crystal, space group, case, theory, formation enthalpy [eV atom⁻¹]
Ag₂AlGaS₄, P222₁, "m/n superlattice, m = 2, n = 2", r²SCAN, -0.8